Calculated properties

Formula & Symmetry & Theory & Result \\
\hline
Mg16TcAs7N24 & Pm & r2SCANh & unit cell volume (Z = 1) 575.5 Å³ \\
CuSnAsTe & R3m & r2SCAN & unit cell volume (hexagonal axes, Z = 3) 326.1 Å³; volume per atom 27.17 Å³ \\